Simulation summary

SrFe2Si2 (I4/mmm); r²SCAN; density 4.91 g/cm³; energy above competing phases 103 meV/atom; cohesive energy 4.35 eV/atom; states at Fermi level 0.42 per eV per atom
Sn0.15Ge0.21Te0.53S0.11 glass; r2SCAN+rVV10 (remark: a learned potential made the glass); density 5.405 g/cm³; Young's modulus 24.6 GPa; mean coordination 2.82; mean bond length 2.732 Å; formation energy -0.0635 eV/atom
Y5Ti3N8 (I4/mmm), C2/m order with 58% unlike pairs; r²SCAN; density 5.746 g/cm³; mean distance to the nearest neighbour 2.282 Å; lattice constant a 6.603 Å; lattice constant c 9.281 Å
Mo3N4 (molybdenum nitride) (Pmma, No. 51); r²SCAN; density 7.48 g/cm³; cohesive energy 5.66 eV/atom; states at Fermi level 0.051 per eV per atom
AlCO2N (C2/c, No. 15); r²SCAN; density 2.99 g/cm³; energy above competing phases 341 meV/atom; cohesive energy 5.86 eV/atom
TlIn7N8 (thallium indium nitride) (P3m1, No. 156); r2SCAN+rVV10; density 7.41 g/cm³; energy above competing phases 106 meV/atom; cohesive energy 3.73 eV/atom
Mg2VO3 (magnesium vanadium oxide) (Immm, No. 71); r²SCAN; density 4.30 g/cm³; energy above competing phases 21 meV/atom; cohesive energy 5.48 eV/atom
glassy W0.5Ta0.15Si0.08B0.27; r²SCAN (remark: a learned potential made the glass); density 15.2 g/cm³
Ta0.51Al0.49O2.01 glass; r2SCAN+rVV10 (remark: a learned potential made the glass); density 5.86 g/cm³
Ti6GeSi (P-6m2, No. 187); r²SCAN; density 5.137 g/cm³; mean distance to the nearest neighbour 2.755 Å; lattice constant a 5.649 Å; lattice constant c 4.538 Å; mean distance from the Ge site to its 12 nearest neighbours 2.799 Å
Lu2Sc4WN8 (lutetium scandium tungsten nitride) (Cm, No. 8); r²SCAN; density 7.35 g/cm³; cohesive energy 6.50 eV/atom
Ta2O3F3 (R-3m, No. 166); r²SCAN; density 6.23 g/cm³; energy above competing phases 26 meV/atom; cohesive energy 6.61 eV/atom; states at Fermi level 0.30 per eV per atom
Cu-Sn-Bi compound CuSnBi (I4mm, No. 107); r2SCAN+rVV10; density 9.394 g/cm³; mean distance to the nearest neighbour 2.865 Å
Li2HgTe2 (I-42d); r2SCAN+rVV10; density 5.49 g/cm³; energy above competing phases 105 meV/atom; cohesive energy 2.46 eV/atom
chalcopyrite CdSiAs2 (I-42d, No. 122); r²SCAN; density 5.03 g/cm³; energy above competing phases -48 meV/atom; cohesive energy 3.07 eV/atom [expt.: density 5.117 g/cm³ (chalcopyrite, X-ray)]
Sr4SnO5 (strontium tin oxide) (P2_1/c, No. 14); r²SCAN; density 5.03 g/cm³; energy above competing phases 45 meV/atom; cohesive energy 5.13 eV/atom